Simulation summary

face-centered cubic Au(100)/tetragonal Bi2O2Te(112), coincidence cell 4 / r2SCAN+rVV10 (remark: this method failed a lab check: work of separation) / work of separation per unit area 1.06 J m-2